Task: estimate the PET-OMat-S (machine-learned potential) result for rhombohedral Bi3 Ga4 Sb1 (space group R3m) (shear strain of +1.12% between the [11̄00] and [0001] directions).
Answer: energy relative to the unstrained cell 0.220 meV/atom and shear stress 0.195 GPa

Task: estimate the r²SCAN with HSE06 band edges result for Li on Sr's site in Sr4Bi2O9 (space group P21/c) (site 4e at 0.16 0.0 0.67, in equilibrium with the phases into which the crystal would decompose).
Answer: formation energy with Fermi level at valence band top (charge +2) -0.79 eV and formation energy with Fermi level at valence band top (charge -1) 3.00 eV

Q: What does r2SCAN give for MgCu3B (space group P63/mmc)?
A: The volume is 11.9 Å³/atom.

Q: What does r²SCAN+rVV10 give for the trigonal Ge1 Si1 Te3 (101̄1) surface (space group P3̄1m) (Te-terminated, with Ge beneath)?
A: The outer atoms move out from slab middle (Te) is -0.10 Å.

Q: What does r²SCAN+rVV10 give for the trigonal Ag₂BaS₂(0001)/hexagonal WSe₂(0001) interface?
A: The work of separation is 0.488 J/m², the shortest distance across is 2.90 Å and the interface dipole is 0.401 eV.

Q: What does r2SCAN give for NaTiSe2 (space group R-3m)?
A: The elastic constant (C11) is 107 GPa, the elastic constant (C12) is 26.1 GPa, the elastic constant (C13) is 28.9 GPa, the elastic constant (C33) is 85.1 GPa, the elastic constant (C44) is 32.0 GPa and the elastic constant (C14) is 10.8 GPa.

Task: estimate the PET-MAD, harmonic, on a structure that the potential relaxed and DFT didn't result for monoclinic Ba3 Hf1 Se5 (space group C2/c).
Answer: lowest optical phonon at Γ (negative if imaginary) by a learned potential 25 cm⁻¹, highest phonon at Γ without the LO shift by a learned potential 218 cm⁻¹, lowest phonon among the waves that double the cell (negative if imaginary) by a learned potential 19 cm⁻¹, most imaginary phonon (negative, or 0 if there is none) by a learned potential 0 cm⁻¹, top of the phonon spectrum by a learned potential 221 cm⁻¹ and mean phonon frequency by a learned potential 107 cm⁻¹

Task: estimate the PET-OMAD-S (machine-learned potential) result for rhombohedral O8 P1 Sr3 V1 (space group R3m) (external pressure of 5 GPa) (remark: without LO-TO splitting).
Answer: highest zone-center phonon frequency 1018 cm-1

Q: What does r²SCAN with HSE06 band edges give for the N_O defect in tetragonal Cd1 Mg2 O4 Zn1 (space group I4̄2m)?
A: The zero phonon line (hole capture at charge -1) is 2.20 eV, the relaxation energy (hole capture at charge -1) is 0.58 eV, the mean phonon energy (hole capture at charge -1) is 54 meV, the lower bound on the Huang Rhys factor (hole capture at charge -1) is 10.8, the classical barrier to nonradiative capture (hole capture at charge -1) is 1.12 eV and the emission peak if radiative (hole capture at charge -1) is 1.62 eV.

Q: What does HSE06 give for trigonal Ge7 S3 Tl4 (space group P3̄m1)?
A: The computed least direct gap is 0.73 eV.

Q: What does r²SCAN+rVV10 give for orthorhombic C₅H₆N₂O₂ (space group Ibam)?
A: The hole mass (along b) is 5.7 m_e, the hole mass (along c) is 9.2 m_e and the hole mass (along a) is 15 m_e.

Task: estimate the r2SCAN result for orthorhombic Ba1 La1 Ni2 (space group Amm2).
Answer: reflectance (450 nm) 53 %, reflectance (550 nm) 52 %, reflectance (633 nm) 51 % and reflectance (650 nm) 51 %

Q: What does r2SCAN give for the tetragonal In8 Ir1 Sr2 (101) surface (space group P4/mmm) (terminated by half a layer of In, with In and Sr beneath)?
A: The tensile surface stress averaged over directions is 0.6 N/m.

Task: estimate the r2SCAN result for TaV4Al3 (space group Pmmm).
Answer: states at the Fermi level 0.52 per eV per atom

Task: estimate the r²SCAN+U shifted to the HSE06 gap result for monoclinic Co6 F11 O1 (space group C2).
Answer: refractive index at 589 nm (at 25° from c) 1.60, refractive index at 589 nm (at 46° from a) 1.67 and refractive index at 589 nm (along b) 1.96

Task: estimate the r2SCAN result for LaHf2Co9 (space group R-3m).
Answer: net magnetic moment 0.97 μB/atom

Task: estimate the r2SCAN result for orthorhombic Ca1 In4 La1 Ni2 (space group Amm2).
Answer: colour CIELAB (L*) 79, colour CIELAB (a*) -2, colour CIELAB (b*) 2 and colour CIELAB (C*) 2

Q: What does r2SCAN give for orthorhombic Ca1 O6 V2 (space group Pmn2₁)?
A: The electrons per atom (filled shells, V 3d) is 2.9, the band centre from the valence band top (filled shells, V 3d) is -3.23 eV, the electrons per atom (filled shells, O 2p) is 4.8 and the band centre from the valence band top (filled shells, O 2p) is -2.23 eV.

Task: estimate the r²SCAN+rVV10 shifted to the HSE06 gap result for tetragonal Bi3 I3 O4 Sr1 (space group I4mm).
Answer: refractive index at 589 nm (across c) 2.82 and refractive index at 589 nm (along c) 2.68

In experiments on Hf2 Se1 (P63/mmc), a = 3.44, c = 12.32 Å (anti-2Ha-NbS2 type).
Task: estimate the r2SCAN result for hexagonal Hf2 Se1 (space group P6₃/mmc).
Answer: lattice constant a 3.444 Å, lattice constant c 12.20 Å, density 11.56 g/cm³ and mean distance to the nearest neighbour 2.752 Å

Task: estimate the r²SCAN+rVV10 result for tetragonal Ag6 Mg1 Sn1 (space group P4/mmm).
Answer: volume 17.8 Å³/atom

Task: estimate the LDA result for the neutral Mn_Ge defect in trigonal B1 Ge2 Mn6 (space group P31m) (27-atom host supercell).
Answer: density of states within about 0.4 eV of the Fermi level 0.923 states/eV per atom, spin polarisation near the Fermi level 0.34 %, net spin moment of the cell 52.97 μB and largest spin moment on one atom 3.228 μB

Q: What does r²SCAN+rVV10 give for the Pt(001)–Li₂O(110) interface (remark: this method failed a lab check: a work of adhesion's change between two substrates)?
A: The work of separation is 1.69 J/m², the work of adhesion (at most twice the metal's surface energy) is 1.69 J/m² and the contact angle is 109 degrees.

Q: What does PBEsol give for tetragonal Mg1 N1 Sc1 Zr2 (space group P4/mmm) (+0.8% biaxial strain parallel to (001))?
A: The lowest optical phonon at the zone centre (negative if imaginary) is 182.2 cm⁻¹.

Q: What does HSE06 give for monoclinic Br3 N1 Y2 (space group C2/m)?
A: The computed band gap is 2.83 eV.

Task: estimate the r²SCAN shifted to the HSE06 gap result for monoclinic Be1 O6 V2 (space group C2/c).
Answer: onset of direct absorption at 1 per μm 4.25 eV, computed onset above band gap 0.17 eV, onset of direct absorption at 10 per μm 4.75 eV, direct absorption at 589 nm 0.00 per μm and efficiency of an ideal solar cell 0.5 μm thick by direct absorption 0.0 %

Q: What does r2SCAN give for ScNiSi deposited on GaN(0001)?
A: The interface energy is 0.90 J/m².

Q: What does r²SCAN+rVV10 and r²SCAN give for monoclinic Al1 Ge1 P1 Sr2 (space group P2₁/m)?
A: The electron Frohlich coupling is 0.628, the electron polaron binding is 15 meV, the electron polaron mass is 0.47 m_e, the hole Frohlich coupling is 0.558, the hole polaron binding is 13 meV and the hole polaron mass is 0.27 m_e.

Task: estimate the r2SCAN result for the monoclinic Ag1 In1 O7 P2 (100) surface (space group P2₁/c) (O-terminated, with O and P beneath).
Answer: surface energy 0.54 J/m2

Task: estimate the r2SCAN result for cubic Au1 Mn1 Ni4 (space group F4̄3m).
Answer: bulk modulus 178 GPa

Task: estimate the r²SCAN with HSE06 band edges result for O on F's site in CdPdF6 (space group R-3).
Answer: zero phonon line (hole capture at charge -1) 3.32 eV, relaxation energy (hole capture at charge -1) 0.87 eV, mean phonon energy (hole capture at charge -1) 29 meV, lower bound on the Huang Rhys factor (hole capture at charge -1) 30.2, classical barrier to nonradiative capture (hole capture at charge -1) 1.72 eV and emission peak if radiative (hole capture at charge -1) 2.45 eV

Q: What does PET-OMAD-S (machine-learned potential) give for trigonal Cd5 S4 Se2 Sn1 (space group P3̄m1) (in the Pb₅SnS₄Se₂ lattice)?
A: The lowest optical phonon at the zone centre (negative if imaginary) is -115.5 cm⁻¹.